Calculated properties

MnCo5Ga2 [I4/mmm] by r2SCAN meta-GGA -> volume magnetization μ_0M 1.31 T, Fermi-level spin polarization 41 %
Co5La [Cmmm] by r2SCAN meta-GGA -> volume magnetization μ_0M 1.03 T, Fermi-level spin polarization -61 %; vs measured: Co5La (CaCu5 type, P6/mmm): saturation magnetisation = 0.909 T
ZnPd3Ni [C2/c] by r2SCAN meta-GGA -> volume magnetization μ_0M 0.20 T, Fermi-level spin polarization -55 %
GdRbCs2F6 [P2_1/c] by r2SCAN meta-GGA -> volume magnetization μ_0M 0.36 T
MnK2I2Br4 [C2/m] by r2SCAN+U+rVV10 -> volume magnetization μ_0M 0.12 T, Fermi-level spin polarization 100 %
C16H20Br6N6O2Re [P-1] by r2SCAN+rVV10 -> volume magnetization μ_0M 0.057 T
Al6Fe5Mn [Cmmm] by r2SCAN meta-GGA -> volume magnetization μ_0M 0.036 T, Fermi-level spin polarization -5 %
Co8Mn3Si5 [Pm-3m] by r2SCAN meta-GGA -> volume magnetization μ_0M 1.15 T, Fermi-level spin polarization 100 %
PaZrBr5 [P21/m] by r2SCAN+rVV10 -> volume magnetization μ_0M 0.12 T, Fermi-level spin polarization 7 %
Ti5Sb3N [P6_3/mcm] by r2SCAN meta-GGA -> volume magnetization μ_0M 0.045 T, Fermi-level spin polarization -28 %
MnLiF4 [P2_1/c] by r2SCAN+U -> volume magnetization μ_0M 0.71 T
RhNi8Y3 [R-3m] by r2SCAN meta-GGA -> volume magnetization μ_0M 0.15 T, Fermi-level spin polarization -30 %
PuLi2O4 [Pnma] by r2SCAN+U -> volume magnetization μ_0M 0.29 T
Mn2Ti3Sb(PO4)6 [R3] by r2SCAN+U -> volume magnetization μ_0M 0.026 T
PuYSrO6 [P-31c] by r2SCAN meta-GGA -> volume magnetization μ_0M 0.081 T
Y2CrZnC [P4/mmm] by r2SCAN meta-GGA -> volume magnetization μ_0M 0.29 T, Fermi-level spin polarization 3 %
Ru5NiV4 [P4/mmm] by r2SCAN meta-GGA -> volume magnetization μ_0M 0.058 T, Fermi-level spin polarization 49 %
CrV3O10 [P-4m2] by r2SCAN+U+rVV10 -> volume magnetization μ_0M 0.068 T, Fermi-level spin polarization 100 %
ZnCaBa [P4/nmm] by r2SCAN+rVV10 -> volume magnetization μ_0M 0.008 T, Fermi-level spin polarization -8 %
UCa2S4 [Pbam] by r2SCAN meta-GGA -> volume magnetization μ_0M 0.14 T
NpSr2O4 [Pbam] by r2SCAN+U -> volume magnetization μ_0M 0.31 T
IrNiYb2O6 [C2/m] by r2SCAN+U -> volume magnetization μ_0M 0.10 T, Fermi-level spin polarization -100 %
C12H14CuN4O4 [P2_1] by r2SCAN+rVV10 -> volume magnetization μ_0M 0.035 T
TlPuO3 [Fd-3m] by r2SCAN meta-GGA -> volume magnetization μ_0M 0.39 T